Computed values

| crystal | space group | theory | lowest optical phonon frequency at Γ (imaginary shown as negative) [1/cm] | directionally averaged linear coefficient of thermal expansion (CTE) at room temperature [ppm/K] | linear thermal expansion coefficient perpendicular to the c axis at room temperature [ppm/K] | α_c at room temperature [ppm/K] | heat-capacity-weighted average of the mode Grüneisen parameters at room temperature | C_p(300 K) [J/(mol K)] |
|---|---|---|---|---|---|---|---|---|
| Pb2SnSSe2 | I4mm | PBEsol | 27.61 | 20.04 | 19.85 | 20.41 | 2.224 | 152.34 |